DFT results

Within DFT-r2SCAN, monoclinic Cu3POSe3 (space group Cm) (remark: signs depend on the cell's orientation) is found to have a linear electrooptic coefficient r31 (electronic only) of -5.25 pm/V, a linear electrooptic coefficient r53 (electronic only) of -5.58 pm/V, a linear electrooptic coefficient r11 (electronic only) of -3.57 pm/V, a linear electrooptic coefficient r23 (electronic only) of -1.04 pm/V, a linear electrooptic coefficient r42 (electronic only) of -1.32 pm/V and a linear electrooptic coefficient r13 (electronic only) of -0.78 pm/V.
Within HSE06+SOC, hole carriers in monoclinic lithium lanthanum niobium oxide (LiLa2NbO6) (space group P2_1/c) is found to have an absolute Seebeck coefficient S(T = 300 K) at doping level N = 1e+18 cm⁻³ of 770 μV/K, an absolute Seebeck coefficient S(T = 300 K) at doping level N = 1e+19 cm⁻³ of 572 μV/K, an absolute Seebeck coefficient S(T = 300 K) at doping level N = 1e+20 cm⁻³ of 374 μV/K and an absolute Seebeck coefficient S(T = 300 K) at doping level N = 1e+21 cm⁻³ of 179 μV/K.
tetragonal tantalum molybdenum silicide (Ta2MoSi2) (space group P4/mbm) was studied in DFT-r2SCAN, where its ħω_p (intraband, unscreened) equals 3.96 eV, its lowest of the three principal unscreened plasma energies equals 3.62 eV, its lowest plasmon energy equals 21.32 eV, its solar absorptivity of the opaque material equals 40 %, its visible transmittance T_vis at a film thickness of 10 nm equals 24 % and its spectral extent of optical hyperbolicity equals 0.00 eV.
Within DFT-r2SCAN, monoclinic calcium iron nitride (Ca11Fe2N10) (space group Cm) (T = 300 K) is found to have a phononic part of the thermal conductivity of 2.9 W/m·K, a κ_lat without phonon-isotope scattering of 2.9 W/m·K, a κph with boundary scattering for 100 nm grains of 2.2 W/m·K, a phonon thermal diffusivity of 1.5 mm²/s, an isochoric volumetric heat capacity of 1.94 MJ/(m³ K) and a heat-capacity-weighted anharmonic phonon linewidth as a percentage of frequency of 2.2.
cubic Ba2Sr6RhAu intermetallic (space group Fm-3m) was studied in DFT-r2SCAN, where its Ba 5p PDOS per atom integrated over occupied states equals 6.0, its mean energy of the filled barium 5p states measured from the Fermi level equals -14.93 eV, its Rh 4d PDOS per atom integrated over occupied states equals 9.2, its mean energy of the filled rhodium 4d states measured from the Fermi level equals -1.67 eV, its Au 5d PDOS per atom integrated over occupied states equals 9.9 and its mean energy of the filled gold 5d states measured from the Fermi level equals -4.69 eV.
Within r2SCAN+rVV10 with HSE06 band edges, the boron phosphide (100)/scandium oxide (100) interface is found to have a valence band discontinuity ΔEv (positive if higher in BP) of 3.30 eV and a conduction band discontinuity ΔEc (positive if higher in BP) of -0.43 eV.
Within DFT-r2SCAN, rhombohedral Tl6TeO6 (space group R-3) is found to have an O quadrupolar coupling constant CQ (absolute value) of 6.02 MHz and a highest-frequency O NQR line of 1.80 MHz.
Within r2SCAN+rVV10, cubic Al4Sb3As(1 1 0) surface (space group P-43m) (top layer Al, then 2 Sb, from the bulk band edges) is found to have a surface EA of 4.0 eV.
an In0.6875Al0.3125As0.75P0.25/In0.875Al0.125As0.75P0.25 heterostructure on InP(001) was studied in HSE06+SOC, where its conduction band discontinuity ΔEc (positive if higher in In0.875Al0.125As0.75P0.25) equals -0.250 eV, its valence band discontinuity ΔEv (positive if higher in In0.6875Al0.3125As0.75P0.25) equals -0.148 eV, its calculated band gap Eg of In0.6875Al0.3125As0.75P0.25 equals 1.236 eV and its calculated band gap Eg of In0.875Al0.125As0.75P0.25 equals 0.838 eV.
Within DFT-r2SCAN, monoclinic BaAg2SiS3Se (space group P2_1) is found to have an E_f of -1.0 eV atom⁻¹.
Within DFT-r2SCAN, tetragonal Y4RuPd3 intermetallic (space group P4/mmm) is found to have a (ρλ)_max (worst transport axis) of 16.0 ×10⁻¹⁶ Ω m².
Rb2KInF6 (space group I4/m) was studied in DFT-r2SCAN, where its rubidium electric field gradient (Vzz) equals -4.37 ×10²¹ V/m², its EFG asymmetry (Rb) equals 0.00, its Rb quadrupolar coupling constant CQ (absolute value) equals 14.1 MHz, its highest-frequency Rb NQR line equals 7.06 MHz, its potassium electric field gradient (Vzz) equals 0.146 ×10²¹ V/m² and its EFG asymmetry (K) equals 0.00.
monoclinic rubidium thallium gallium selenide (Rb2TlGaSe6) (space group Cm) was studied in DFT (LDA), where its calculated band gap equals 0.0 eV.
Cu2HgGeSeS3 (space group Cm) was studied in HSE06+SOC, where its thermoelectric power of the undoped crystal along its lowest-resistivity direction at 600 K equals -414 μV/K, its thermoelectric power of the undoped crystal along its lowest-resistivity direction at 900 K equals -300 μV/K, its thermopower S at 600 K (undoped, direction of second-highest electrical conductivity) equals -478 μV/K, its thermopower S at 900 K (undoped, direction of second-highest electrical conductivity) equals -309 μV/K, its thermopower S at 600 K (undoped, direction of third-highest electrical conductivity) equals -607 μV/K and its thermopower S at 900 K (undoped, direction of third-highest electrical conductivity) equals -379 μV/K.
hexagonal molybdenum vanadium selenide (MoVSe4) (space group P-6m2) was studied in HISS, where its maximum spin magnetic moment on a single atom equals 1.276 μB.
rhombohedral Pd2CuSn4 intermetallic (space group R-3m) (ε_biax = +1% in the (11-20) plane) was studied in DFT-HSE06, where its D(E) averaged from about 0.2 eV below to about 0.2 eV above EF equals 0.293 states/eV per atom, its E_strained − E_unstrained equals 1.559 meV per atom and its ⟨σ∥⟩ (tension positive) equals 1.189 GPa.
Within DFT-PBEsol, β-cristobalite SiO2 (space group I-42d) (+6.75% [100]/[001] shear strain) is found to have an E_strained − E_unstrained of 5.428 meV per atom and a shear stress τ of 1.898 GPa.
Within MACE-MPA-0 (machine-learned potential), tetragonal YTi2Ru3 intermetallic (space group P4/mmm) (remark: without LO-TO splitting) is found to have a maximum zone-center phonon frequency (no LO-TO splitting) of 291 cm^-1.
Within r2SCAN+rVV10, a Si2CN4(100)/tin telluride (100) stack is found to have a separation work of 0.71 J m-2, a minimum distance across the interface d_min of 2.14 Å and an interface dipole potential step ΔV of 1.11 eV.
cubic silver barium rhenium oxide (AgBa2ReO6) (space group Fm-3m) was studied in vdW-DF3-opt2, where its volume equals 15 Å³ per atom.
Within r2SCAN+rVV10, monoclinic potassium sodium thorium selenide (K2Na2ThSe4) (space group C2/m) is found to have a potassium electric field gradient (Vzz) of 2.27 ×10²¹ V/m², an EFG asymmetry (K) of 0.28, a K quadrupolar coupling constant CQ (absolute value) of 3.30 MHz, a highest-frequency K NQR line of 1.67 MHz, a sodium electric field gradient (Vzz) of -0.68 ×10²¹ V/m² and an EFG asymmetry (Na) of 0.90.
Within DFT-r2SCAN, Li2Ga2GeS6 (space group Fdd2) (remark: without LO-TO splitting) is found to have a maximum zone-center phonon frequency (no LO-TO splitting) of 417 cm^-1.
Within r2SCAN with HSE06 band edges, a magnesium antisite on the silicon site (MgSi) in olivine-type Mg2SiS4 (in the growth environment that most promotes this defect) (remark: further charges may be stable) is found to have a formation energy (charge +3, Fermi level at VBM) of 0.80 eV, a formation energy (charge +2, Fermi level at VBM) of 1.04 eV, a formation energy (charge +1, Fermi level at VBM) of 2.25 eV, a formation energy (charge 0, Fermi level at VBM) of 2.98 eV, a formation energy (charge -1, Fermi level at VBM) of 3.81 eV and a formation energy (charge -2, Fermi level at VBM) of 5.22 eV.
ScRu2 (space group P63/mmc) was studied in DFT-r2SCAN, where its CIELAB lightness L* equals 84, its colour parameter a* equals 1, its yellowness (b*) equals 3 and its C* value in CIELAB color space equals 3.
rhombohedral silver osmium chloride (Ag2OsCl6) (space group R-3) was studied in r2SCAN+rVV10, where its nearest-neighbour bond length d(Os–Cl) equals 2.33 Å and its nearest-neighbour bond length d(Ag–Cl) equals 2.55 Å.
triclinic C22H14Br2O2 (space group P-1) was studied in r2SCAN+rVV10, where its mean C Bader volume equals 9.7 Å³, its mean H Bader volume equals 6.5 Å³, its mean O Bader volume equals 16.3 Å³ and its mean Br Bader volume equals 34.4 Å³.
Experimentally, MgIn2S4 (spinel, Fd-3m) has a density of 4.132 g/cm³ (X-ray density). orthorhombic magnesium indium sulfide (MgIn2S4) (space group Pnma) was studied in DFT-r2SCAN, where its E above hull equals 27 meV per atom, its E_coh per atom equals 3.64 eV atom⁻¹ and its mass per unit volume equals 4.02 g/cm³.
monoclinic calcium platinum germanide (Ca2Pt3Ge2) (space group C2/m) was studied in DFT-r2SCAN, where its (ρλ)_max (worst transport axis) equals 51.4 ×10⁻¹⁶ Ω m².
Hole carriers in monoclinic strontium niobium oxide (SrNb2O6) (space group C2/m) was studied in HSE06+SOC, where its absolute Seebeck coefficient S(T = 300 K) at doping level N = 1e+18 cm⁻³ equals 709 μV/K, its absolute Seebeck coefficient S(T = 300 K) at doping level N = 1e+19 cm⁻³ equals 511 μV/K, its absolute Seebeck coefficient S(T = 300 K) at doping level N = 1e+20 cm⁻³ equals 320 μV/K and its absolute Seebeck coefficient S(T = 300 K) at doping level N = 1e+21 cm⁻³ equals 162 μV/K.
tetragonal Cd2TeSe(1 0 2) surface (space group I-42d) (top layer Cd, then Cd2Te2Se2, from the bulk band edges) was studied in r2SCAN+rVV10, where its surface ionization potential (IP) equals 5.7 eV.
Within DFT-r2SCAN, Ga4Ge3 (space group C2/m) is found to have an E_f of 0.1 eV atom⁻¹.
Within r2SCAN+U+rVV10, monoclinic Co(SO4)2 (space group C2/m) is found to have a G of 12.2 GPa, an E of 31.1 GPa, a Poisson's ratio ν of 0.28, a mass per unit volume of 3.12 g/cm³, a bulk modulus of elasticity of 16.2 GPa and a universal anisotropy index (5G_V/GR + KV/KR − 6) of 12.